crystal	symmetry	system	method	result
Sc2TeSeCl2	C2/c	-	HSE06+D3	energy of mixing from ScSeCl and ScTeCl in the Pmmn structure 8.863 meV/atom
CaCuO2	P4/mmm, no. 123	Cl at the O position, 1 in 16	TM	density of states within about 0.4 eV of the Fermi level 0.166 states/eV per atom